Computed values

DFT-LDA predicts that rock-salt magnesium sulphide has a volume of the unit cell (Z = 4) of 138.0 Å³.
r²SCAN predicts that Th2O2Se (space group P-3m1) has a unit cell volume of 99.05 Å³ and a number of atoms in the cell of 5.